Calculated properties

- monoclinic Pd2Pt2Rh (C2/m, monoclinic): GGA-PBEsol density of states N(E) averaged over approximately EF ± 0.2 eV 1.849 states/eV per atom
- SrFe2Sb2 (P-3m1): GGA-PBEsol density of states N(E) averaged over approximately EF ± 0.2 eV 0.611 states/eV per atom, spin polarisation near the Fermi level -31.91 %, Voigt–Reuss–Hill shear modulus 18.13 GPa, Young's modulus E in the Hill approximation 49.44 GPa, C11 78.97 GPa, C12 39.08 GPa